DFT results

* TiTaSb in I4/mmm, (001) surface, 7.1 Å film: PBEsol+DMFT electronic specific-heat coefficient γ 5.457 mJ/(mol K²)
* NiSc3Si2 in Pnma: DFT (r2SCAN) hull distance 28 meV/atom, crystal binding energy relative to isolated atoms 5.14 eV per atom, DOS at the Fermi level 0.52 per eV per atom, band-structure Sommerfeld coefficient γ_band 7.32 mJ/(mol K²), crystallographic density D_x 3.82 g/cm³